Computed values

Formula, Space group, System, Theory, Remark, Result
orthorhombic LuOPV, Pmma, "biaxial ε∥ = +2%, (100) plane", BEEF-vdW, -, magnetization M 0.00 μB per atom
LaCuTeS, P21/c, "S on Te's site, in the growth that favours it most", r2SCAN with HSE06 band edges, -, formation energy with the Fermi level at midgap 0.30 eV
tetragonal F₅H₄Na, I4₁/a, -, DFT-r2SCAN, -, energy above hull (E_hull) 0.0 meV per atom; cohesive energy 3.45 eV per atom; mass per unit volume 1.99 g/cm^3
rhombohedral Nb₂O₃, R3̄, "(101̄1) slab, 12.5 Å thick film", DFT-HSE06, -, calculated bandgap energy 1.09 eV
a-Ge₁₁Te₈Se₈₁ (at.%), -, -, r2SCAN+rVV10, a learned potential made the glass, harmonic cV at 100 K 0.218 kJ/(kg K); harmonic cV at 150 K 0.255 kJ/(kg K); harmonic cV at 200 K 0.274 kJ/(kg K); harmonic cV at 250 K 0.284 kJ/(kg K); harmonic cV at 300 K 0.289 kJ/(kg K); harmonic cV at 400 K 0.295 kJ/(kg K)
monoclinic AgCdPt₃, P2/m, -, PET-MAD-S 1.6 (machine-learned potential), -, "G_Hill 47.63 GPa; VRH Young's modulus 129.9 GPa; largest normal-mode wavenumber at the simulation cell's Brillouin-zone center 195.5 cm^-1; enthalpy of mixing ΔH_mix from the R3̄m end members Pt₃Ag₂ and Pt₃Cd₂ -22.46 meV per atom; Poisson's ratio νH in the Hill approximation 0.364; speed of sound (longitudinal, polycrystalline) 3.680 km/s"
TiSe₂ contact to single-layer SnS, -, -, r2SCAN+rVV10 with HSE06 band edges, "this method failed a lab check: a barrier's change between two contacts, against spectra", n-type Schottky barrier 1.855 eV; p-type Schottky barrier 0.283 eV
tetragonal Hf₂PtZn, P4/mmm, -, DFT-r2SCAN, -, Hf-site field-gradient asymmetry parameter 0.00; EFG Vzz (Zn) 2.34 ×10²¹ V/m²; Zn-site field-gradient asymmetry parameter 0.00